First-principles data

With r2SCAN, we obtain for LaAgAsF (P4/nmm) a mean electron effective mass of 0.16 electron masses. With PBEsol, we obtain for Na2SnBrI3 (I4mm) (at 3 GPa) (remark: doubtful: the k-mesh, or the interpolation on it, may be too coarse) a mean electron effective mass of 0.10 electron masses. With LDA, we obtain for RbGaGeBrCl5 (P1) a mean electron effective mass of 0.81 electron masses. With r2SCAN, we obtain for Mg4VN4 (P-1) a mean electron effective mass of 3.30 electron masses. Calculations on C4H9PO4S (Pc) (+1% uniaxial strain along [001]) with r2SCAN+D3(BJ) (remark: doubtful) yield a mean electron effective mass of 3.27 electron masses. Calculations on Tl3BrCl2 (Immm) with r2SCAN+rVV10 yield a mean electron effective mass of 0.35 electron masses. With r2SCAN, we obtain for BaSrZr2O6 (P4/mmm) a mean electron effective mass of 0.56 electron masses. With r2SCAN+rVV10, we obtain for PbCl6F2 (P-1) a mean electron effective mass of 2.00 electron masses. Calculations on clinopyroxene SrMnGe2O6 with r2SCAN+U yield a mean electron effective mass of 0.40 electron masses. Calculations on Na3ScSb2Te6 (C2/m) with r2SCAN+rVV10 yield a mean electron effective mass of 0.57 electron masses. With r2SCAN+rVV10, we obtain for Tl2S5 (P212121) a mean electron effective mass of 1.40 electron masses. With r2SCAN+rVV10, we obtain for C10H6N8 (P21/c) a mean electron effective mass of 3.70 electron masses. Calculations on In3UI2Br6 (C2/m) with r2SCAN+U yield a mean electron effective mass of 0.59 electron masses. Calculations on ordered Mo0.25W0.75S2 (Imm2) (-1.5% uniaxial strain along [100]) with GFN1-xTB (tight binding) yield a mean electron effective mass of 0.82 electron masses. Calculations on BiSbSi2O7 (C2) with r2SCAN yield a mean electron effective mass of 0.70 electron masses. Calculations on RbYTe2 (P63/mmc) with r2SCAN+rVV10 yield a mean electron effective mass of 0.52 electron masses. With r2SCAN+rVV10, we obtain for Cs3YSc2Te6 (C2/m) a mean electron effective mass of 0.58 electron masses. Calculations on Ga3AlSb3As (Cm) with PBEsol+D3 (remark: doubtful) yield a mean electron effective mass of 0.12 electron masses. Calculations on MgGeN2 (R-3m) with EV93 yield a mean electron effective mass of 0.41 electron masses. Calculations on ZrSnS4 (Imm2) with r2SCAN+rVV10 yield a mean electron effective mass of 0.86 electron masses. With PBEsol, we obtain for GaAlPSb (Pmm2) (remark: doubtful: the gap is so narrow that the bands may be inverted) a mean electron effective mass of 0.15 electron masses. Calculations on SrPdTe (I41md) with r2SCAN (remark: doubtful: the gap is so narrow that the bands may be inverted) yield a mean electron effective mass of 0.81 electron masses. Calculations on Sr4RuO6 (R-3c) with r2SCAN yield a mean electron effective mass of 7.20 electron masses. Calculations on Tl2SnS3 (C2/m) with r2SCAN+rVV10 yield a mean electron effective mass of 0.38 electron masses.